Simulation summary

Within r2SCAN meta-GGA, the 119Sn Mössbauer parameters of AgAu₆Sn (#187) is found to have a tin isomer shift referenced to SnO₂ or CaSnO₃ of 2.08 mm/s, a Sn quadrupole splitting of -0.35 mm/s, a tin electric field gradient (V_zz) of 4.23 ×10²¹ V/m² and an EFG asymmetry parameter η at the Sn site of 0.00.
The 119Sn Mössbauer parameters of Sc₂Co₂Sn (#65) was studied in r2SCAN meta-GGA, where its tin isomer shift referenced to SnO₂ or CaSnO₃ equals 1.83 mm/s, its Sn quadrupole splitting equals 1.50 mm/s, its tin electric field gradient (V_zz) equals -17.8 ×10²¹ V/m² and its EFG asymmetry parameter η at the Sn site equals 0.30.
The 119Sn Mössbauer parameters of Cu₂NiSn (#59) was studied in r2SCAN meta-GGA, where its tin isomer shift referenced to SnO₂ or CaSnO₃ equals 1.45 mm/s, its Sn quadrupole splitting equals -0.34 mm/s, its tin electric field gradient (V_zz) equals 4.05 ×10²¹ V/m² and its EFG asymmetry parameter η at the Sn site equals 0.02.
Within r2SCAN meta-GGA, the 119Sn Mössbauer parameters of Ag₂In₂SnS₆ (#12) is found to have a tin isomer shift referenced to SnO₂ or CaSnO₃ of 1.22 mm/s, a Sn quadrupole splitting of -0.16 mm/s, a tin electric field gradient (V_zz) of 1.72 ×10²¹ V/m² and an EFG asymmetry parameter η at the Sn site of 0.83.
Within r2SCAN+rVV10, the 119Sn Mössbauer parameters of SnSbSe₃ (#11) is found to have a tin isomer shift referenced to SnO₂ or CaSnO₃ of 2.72 mm/s, a Sn quadrupole splitting of -0.10 mm/s, a tin electric field gradient (V_zz) of 1.11 ×10²¹ V/m² and an EFG asymmetry parameter η at the Sn site of 0.50.
The 119Sn Mössbauer parameters of LaRhIrSnP (#129) was studied in r2SCAN meta-GGA, where its tin isomer shift referenced to SnO₂ or CaSnO₃ equals 1.58 mm/s, its Sn quadrupole splitting equals 0.27 mm/s, its tin electric field gradient (V_zz) equals -3.31 ×10²¹ V/m² and its EFG asymmetry parameter η at the Sn site equals 0.00.
Within r2SCAN meta-GGA, the 119Sn Mössbauer parameters of eakerite (Ca₂Al₂SnSi₆O₁₈(OH)₂·2H₂O) is found to have a tin isomer shift referenced to SnO₂ or CaSnO₃ of -0.14 mm/s, a Sn quadrupole splitting of 0.60 mm/s, a tin electric field gradient (V_zz) of -6.64 ×10²¹ V/m² and an EFG asymmetry parameter η at the Sn site of 0.74.
The 119Sn Mössbauer parameters of Mg₂Pd₅SnSi₂ (#127) was studied in r2SCAN meta-GGA, where its tin isomer shift referenced to SnO₂ or CaSnO₃ equals 1.60 mm/s, its Sn quadrupole splitting equals -0.20 mm/s, its tin electric field gradient (V_zz) equals 2.46 ×10²¹ V/m² and its EFG asymmetry parameter η at the Sn site equals 0.00.